Simulation summary

S4SnZn2 (I-4) / DFT-r2SCAN / unit-cell volume 313.9 Å³ / number of formula units Z 2
GaO16Sr8V3 (C2/m) / r2SCAN+U / volume of the unit cell (56 atoms) 739.8 Å³
Br2CsH (I4/mcm) / vdW-DF3-opt2 / volume of the unit cell 533.3 Å³ / number of formula units Z 4
HfPt2Se5Te (Cm) / rVV10 / unit cell volume 444.7 Å³ / number of formula units Z 2 / volume per atom 24.71 Å³
Mo3Nb6W (Amm2) / PET-OMAD-S (machine-learned potential) / volume of the unit cell 332.0 Å³ / number of formula units Z 2
Ag2O5SiV (P4/nmm) / PBE+U / unit cell volume (18 atoms) 234.9 Å³ / volume per atom 13.05 Å³
IrRu2 (Immm) / DFT-PBE / volume of the unit cell (Z = 2) 84.14 Å³ / volume per atom 14.02 Å³
MoO9W2 (P-3m1) / MACE-MPA-0 (machine-learned potential) / cell volume 172.2 Å³ / number of formula units Z 1 / volume per atom 14.35 Å³
Li2MgV3O8 (P4332) / DFT-r2SCAN / unit-cell volume (56 atoms) 564.5 Å³ / volume per atom 10.08 Å³
CInNbSc (P-3m1) / r2SCAN+SOC / volume of the unit cell 136.2 Å³ / number of formula units Z 2
NbV2W9 (Immm) / DFT-HSE06 / conventional cell volume (24 atoms) 371.6 Å³ / volume per atom 15.48 Å³
CuMgP2Y (Cm) / r2SCAN+D3(BJ)-ATM / volume of the conventional unit cell 186.3 Å³ / number of atoms in the cell 10 / volume per atom 18.63 Å³
Ir4Ni (C2/m) / SevenNet-l3i5 (machine-learned potential) / volume of the unit cell (Z = 2) 140.9 Å³
Br4KPdRb (Pmmm) / DFT (LDA) / cell volume V (Z = 1) 221.8 Å³
RbCaIrH6 (R3m) / DFT-r2SCAN / volume of the conventional unit cell (hexagonal axes, Z = 3) 398.5 Å³
Al3Co2Fe (P4/mmm) / EAM (force field) / conventional cell volume 78.84 Å³ / number of atoms in the cell 6
AuO3V (R-3) / DFT-r2SCAN / unit cell volume (hexagonal axes, 30 atoms) 364.2 Å³
BHf2Ir6 (Fm-3m) / DFT-r2SCAN / conventional cell volume 521.8 Å³ / number of atoms in the cell 36
Ge4Mn4Zr3 (Immm) / DFT-r2SCAN / cell volume (22 atoms) 366.7 Å³ / volume per atom 16.67 Å³
Pd7CuAu (Cm) / DFT-PBEsol / unit cell volume (18 atoms) 260.9 Å³
KLaFeTaO6 (F-43m) / DFT-PBEsol / volume of the unit cell 493.7 Å³ / number of atoms in the cell 40 / volume per atom 12.34 Å³
RhRuZnZr (Pmmm) / rev-vdW-DF2 / unit cell volume 61.03 Å³ / number of formula units Z 1
Sc3MnPd4 (P4/mmm) / DFT-r2SCAN / cell volume (8 atoms) 140.0 Å³
B2 MgAu (Pm-3m) / DFT-PBEsol / volume of the unit cell 34.61 Å³ / number of atoms in the cell 2
BaO4Sb2 (C2/m) / DFT-r2SCAN / cell volume V (28 atoms) 607.0 Å³
fcc Co / DFT-PBE / conventional cell volume 43.71 Å³ / number of atoms in the cell 4
PSc2Se (R-3m) / AM05 / cell volume (hexagonal axes) 227.6 Å³ / number of formula units Z 3
Pt2Li (Fd-3m) / DFT-PBEsol / cell volume V (Z = 8) 397.4 Å³ / volume per atom 16.56 Å³
HfSiTe (P4/nmm) / r2SCAN+D4 / unit-cell volume 134.7 Å³ / number of atoms in the cell 6 / volume per atom 22.45 Å³
AlGaPt2Sr (I-4m2) / DFT-r2SCAN / unit-cell volume (Z = 2) 199.3 Å³
Rh3Pt2Ni (P3m1) / SevenNet-l3i5 (machine-learned potential) (remark: not the ground state) / volume of the conventional unit cell (Z = 1) 85.43 Å³
AlCGaO (Pmm2) / DFT-r2SCAN / unit cell volume 46.52 Å³ / number of atoms in the cell 4 / volume per atom 11.63 Å³